HSE06 hybrid DFT gives NiPt12O16 (space group No. 2) a magnitude of the largest Ni magnetic moment within atomic spheres of 1.71 μ_B and a magnitude of the largest Pt magnetic moment within atomic spheres of 0.12 μ_B.

r2SCAN meta-GGA predicts that AgGa5Se4S4 (space group No. 111) has a ΔE_f of -0.70 eV per atom.

r2SCAN meta-GGA gives ZrGa2Ge (space group I4/mmm) a Ga–Ga nearest-neighbor distance of 2.73 angstrom and a NN Zr–Ge separation of 2.73 angstrom.

r2SCAN with spin–orbit coupling gives free holes in AlZrSbO6 (space group No. 102) a Seebeck coefficient at 600 K and a carrier concentration of 1e+18 cm⁻³ of 655 uV/K, a Seebeck coefficient at 600 K and a carrier concentration of 1e+19 cm⁻³ of 458 uV/K, a Seebeck coefficient at 600 K and a carrier concentration of 1e+20 cm⁻³ of 263 uV/K and a Seebeck coefficient at 600 K and a carrier concentration of 1e+21 cm⁻³ of 97 uV/K.

r2SCAN+rVV10 predicts that P-4m2 Ga2AsP(100) [zincblende (110)] on F-43m AlAs(110) (remark: not checked against measurements) has a hole barrier from Ga2AsP into AlAs of 0.35 eV and an electron barrier from AlAs into Ga2AsP of 0.07 eV.

HSE06 hybrid DFT predicts that Sn on the Ga site neighboring F in an interstitial position (Sn_Ga–F_i) in InGaZnO4 (space group No. 10) (ordered alloy phase) has a total magnetic moment in charge state +1 of 1 μ_B and a total magnetic moment in charge state 0 of 0 μ_B.

r2SCAN+rVV10 gives C18H28N2Si2 (space group No. 2) an avg. Bader charge (N) of -1.30 e, an avg. Bader charge (H) of 0.03 e, an avg. Bader charge (Si) of 2.92 e and an avg. Bader charge (C) of -0.23 e.

HSE06 hybrid DFT gives the (001) surface of CuZrF6 (space group C2/m) (12.4 Å film) (remark: doubtful) a γ_surf of 0.17 J/m2.